Calculated properties

Task: estimate the LDA result for FeIr2Sn3 (Cmmm, orthorhombic) (remark: another spin order may be lower).
Answer: total spin moment 1.56 μB/formula unit

Task: estimate the r²SCAN result for Na2CuSiO4 (Pc) (remark: the magnetic order is undecided).
Answer: total spin moment 1.00 μB per formula unit

Task: estimate the r2SCAN+rVV10 result for Na2SnTeO6 (P6322, hexagonal).
Answer: total magnetic moment per formula unit 0.00 μB

Task: estimate the r²SCAN result for TaNbMoMn (F-43m, cubic).
Answer: magnetic moment per formula unit 0.6 μB

Task: estimate the r²SCAN result for Ni4Ta2O9 (P-3c1, trigonal).
Answer: net moment per formula unit 0.00 μB

Q: What does TM give for Fe3S4 (C2/m, monoclinic)?
A: The total magnetic moment is 3.80 μB per formula unit.

Q: What does TM give for CeFe2Ga3 (P6/mmm, hexagonal) (remark: doubtful)?
A: The total spin moment per formula unit is 0.00 μB.

Task: estimate the PBE result for Fe2CoPt2MnNi2 (C2/m) (remark: doubtful; another spin order may be lower).
Answer: net moment per formula unit 12.63 μB

Task: estimate the r²SCAN result for Ba2Sr2Mn2Fe2O9 (P4/mmm, tetragonal).
Answer: magnetic moment 0.00 μB per formula unit

Q: What does r²SCAN give for B2 VRu (Pm-3m, cubic)?
A: The magnetic moment is 0.8 μB/formula unit.

Q: What does r2SCAN+rVV10 give for Ac4Te5S (Pmc21, orthorhombic)?
A: The net moment is 0.00 μB per formula unit.

Q: What does r²SCAN give for CaZn7Fe2O10 (Cm, monoclinic)?
A: The total magnetic moment per formula unit is 0.00 μB.

Task: estimate the r2SCAN0 result for zircon-type GdVO4 (remark: in its own antiferromagnetic order).
Answer: total magnetic moment 0.00 μB per formula unit

Task: estimate the r²SCAN result for Ca2GeN2 (P42/mbc, tetragonal).
Answer: total spin moment 0.00 μB per formula unit

Task: estimate the r2SCAN+rVV10 result for PbPt2O6 (P-31m, trigonal).
Answer: net moment 0.00 μB per formula unit

Task: estimate the r²SCAN result for Co7Cu3 (Amm2, orthorhombic) (remark: another spin order may be lower).
Answer: total magnetic moment 12.59 μB per formula unit

Q: What does RPBE give for HoIr (Pm-3m) (remark: 4f moments left out)?
A: The magnetic moment is 0.00 μB per formula unit.

Task: estimate the PBE result for Tm3NiGe4 (R3, rhombohedral) (remark: 4f moments left out).
Answer: total spin moment 0.00 μB/formula unit

Q: What does r²SCAN give for NdBi2O4Cl (P4/mmm, tetragonal) (remark: 4f moments left out)?
A: The net magnetic moment is 0.00 μB per formula unit.

Q: What does HISS give for Pt6Co5Si (Cmmm, orthorhombic) (remark: another spin order may be lower)?
A: The magnetic moment per formula unit is 12.62 μB.

Task: estimate the LDA result for Ni3Ag2Cu2 (C2/m, monoclinic) (remark: another spin order may be lower).
Answer: net magnetic moment per formula unit 1.06 μB

Task: estimate the PBEsol result for Na5Sb2H (P4mm, tetragonal).
Answer: total spin moment per formula unit 0.00 μB

Task: estimate the r2SCAN+D4 result for Zr2(OH)2C (R-3m).
Answer: total magnetic moment 0.00 μB/formula unit

Task: estimate the r²SCAN result for HoVO4 (I41/a, tetragonal) (remark: 4f moments left out).
Answer: magnetic moment 0.00 μB/formula unit

Q: What does r2SCAN+rVV10 give for Zn2AsI (Pmmn, orthorhombic)?
A: The total spin moment is 0.00 μB per formula unit.

Task: estimate the r²SCAN result for MnCo2AlGe2 (P-3m1, trigonal).
Answer: net magnetic moment 4.61 μB/formula unit

Task: estimate the r²SCAN result for Mn4SSe3 (Cm, monoclinic) (remark: not the ground state).
Answer: total spin moment 20.0 μB/formula unit

Task: estimate the r2SCAN+U+rVV10 result for Fe2HBr6 (P-1, triclinic).
Answer: magnetic moment 0.00 μB/formula unit

Task: estimate the PBEsol result for Sc4TiMnCu6 (P-3m1) (remark: another spin order may be lower).
Answer: net magnetic moment 0.98 μB/formula unit

Q: What does r2SCAN+rVV10 give for Mg6Nb2Zn (P4/nmm)?
A: The total magnetic moment is 0.00 μB per formula unit.

Task: estimate the r²SCAN result for LiEu4B3N6 (Im-3m, cubic).
Answer: total spin moment 28.0 μB per formula unit

Task: estimate the r2SCAN+U result for Cu2CdO4 (I41/a).
Answer: net moment 0.00 μB/formula unit